{"formula": "Li₂SrO", "sg": "P4/nmm", "xc": "r2SCAN", "volume of the conventional unit cell [Å³]": 302.2, "number of atoms in the cell": 16, "volume per atom [Å³]": 18.89}
{"formula": "dyscrasite (Ag₃Sb)", "sg": "Pmm2", "xc": "r2SCAN", "volume of the conventional unit cell [Å³]": 78.71, "number of atoms in the cell": 4, "volume per atom [Å³]": 19.68}
{"formula": "K₂LiScBr₆", "sg": "P4/mbm", "xc": "PET-OMat-S+D3(BJ) (machine-learned potential)", "volume of the conventional unit cell [Å³]": 587.3, "number of atoms in the cell": 20, "volume per atom [Å³]": 29.37}
{"formula": "ordered W₀.₅Mo₀.₅Si₂", "sg": "Cmmm", "xc": "MACE-MPA-0 (machine-learned potential)", "volume of the conventional unit cell (12 atoms) [Å³]": 162.4, "volume per atom [Å³]": 13.54}
{"formula": "Cs2AuTaSe4", "sg": "Fddd", "xc": "r2SCAN+rVV10", "volume of the conventional unit cell [Å³]": 2156, "number of atoms in the cell": 64}
{"formula": "Mg₂ZnAl₂", "sg": "C2/c", "xc": "r2SCAN", "volume of the conventional unit cell [Å³]": 386.0, "number of formula units Z": 4}
{"formula": "Pt2Si", "sg": "I4/mmm", "xc": "RPBE", "volume of the conventional unit cell (6 atoms) [Å³]": 96.30}
{"formula": "LiSbAt₄", "sg": "C2/m", "xc": "r2SCAN+rVV10", "volume of the conventional unit cell [Å³]": 464.5, "number of atoms in the cell": 12, "volume per atom [Å³]": 38.71}
{"formula": "La₂Mg₃N₄", "sg": "P2₁/m", "xc": "r2SCAN", "volume of the conventional unit cell [Å³]": 279.0, "number of formula units Z": 2}
{"formula": "B2 RhZn", "xc": "LDA", "volume of the conventional unit cell (2 atoms) [Å³]": 25.58}
{"formula": "Ac2NiRhO6", "sg": "P21/c", "xc": "r2SCAN+U", "volume of the conventional unit cell (20 atoms) [Å³]": 255.8}
{"formula": "Cd₄SSe₂Te", "sg": "I4̄2m", "xc": "r2SCAN", "volume of the conventional unit cell [Å³]": 471.0, "number of formula units Z": 2}
{"formula": "BaB6", "sg": "Pm-3m", "xc": "r2SCAN+rVV10", "volume of the conventional unit cell (7 atoms) [Å³]": 77.35, "volume per atom [Å³]": 11.05}
{"formula": "HfNbN₂", "sg": "P6̄m2", "xc": "SevenNet-l3i5 (machine-learned potential)", "volume of the conventional unit cell [Å³]": 45.62, "number of formula units Z": 1}
{"formula": "Mo₄Pt₃Ag", "sg": "Cmm2", "xc": "EAM (force field)", "volume of the conventional unit cell [Å³]": 260.4, "number of formula units Z": 2}
{"formula": "tetragonal LiInO₂", "xc": "PBE", "volume of the conventional unit cell [Å³]": 182.1, "number of formula units Z": 4}